DFT results

According to PBE, alpha-NaFeO2-type SrHfN2 (space group R-3m) has a unit cell volume (hexagonal axes, 12 atoms) of 173.5 Å³ and a volume per atom of 14.46 Å³.

At the r2SCAN level, RbAgCuTaTe₄ (space group Ama2, No. 40) shows a unit cell volume (Z = 4) of 1091 Å³.